DFT results

r2SCAN predicts that hexagonal DyCo3B2 (space group P6/mmm) has an ε$_{2}$ at 3 eV excluding the intraband (Drude) term of 12 and an ε$_{2}$ at 5 eV excluding the intraband (Drude) term of 8.9.
r2SCAN+rVV10 predicts that BaGdCuTe2Se (space group Cmcm) has an energy separation to the next valence band of the same spin of 0.02 eV.
r2SCAN predicts that a (110) slab of rock-salt YN (space group Fm$\bar{3}$m, #225) (top layer half a layer of YN, then YN, from the bulk band edges) has an E$_{vac}$ − E$_{VBM}$ of 3.40 eV.
r2SCAN gives Y2RhIrB2N2 (space group P-4m2) a boron 2p occupation number per atom of 2.2, a boron 2p band centre (filled states only, Fermi level at zero) of -4.92 eV, a nitrogen 2p occupation number per atom of 4.1 and a nitrogen 2p band centre (filled states only, Fermi level at zero) of -4.38 eV.
r2SCAN gives CoMn$_{3}$Si (space group P2$_{1}$3, #198) a minimum Co–Si interatomic distance of 2.34 Å and a minimum Mn–Si interatomic distance of 2.57 Å.
r2SCAN with HSE06 band edges gives a Sr-on-In antisite defect in In$_{2}$Sr$_{2}$O$_{5}$ (space group C2/m, #12) (remark: further charges may be stable) an acceptor ionization energy (1-/0) of 1.29 eV and a (1-/0) level's depth below the conduction band minimum of 1.75 eV.
r2SCAN predicts that Si$_{0.49}$La$_{0.29}$Sc$_{0.22}$O$_{x}$N$_{y}$ glass (N/(N+O) = 0.12) (remark: a learned potential made the glass) has a formation energy per atom of -3.111 eV atom⁻¹.
r2SCAN gives Pt$_{2}$GdSi (space group Pnma, #62) a Fermi-level DOS including spin-orbit effects of 0.35 per eV per atom.
r2SCAN+rVV10 gives the (11-20) surface of CH3O3PPb (space group R-3) (ending in H over half a plane of H and C, from the bulk band edges) a surface electron affinity χ of 1.75 eV.
r2SCAN predicts that V$_{2}$CAs (space group P6$_{3}$/mmc, #194) has a ρ(300 K) of 29.0 micro-ohm cm. When V2CAs (P63/mmc) is measured, the resistivity is 64 μΩ cm (211 MAX phase, 300 K).
r2SCAN predicts that InTlLi$_{2}$S$_{4}$ (space group I$\bar{4}$, #82) has an enthalpy of formation of -0.95 eV atom⁻¹.
HSE06 predicts that Cs2OsCl2F4 (space group Fmmm) has a computed smallest direct band-gap energy E$_{g}$,dir of 2.03 eV.